Calculated properties

monolayer InSe on Sn(101) by r2SCAN+rVV10 with HSE06 band edges (remark: this method failed a lab check: a barrier's change between two contacts, against spectra) => electron Schottky barrier 0.38 eV, hole Schottky barrier 2.032 eV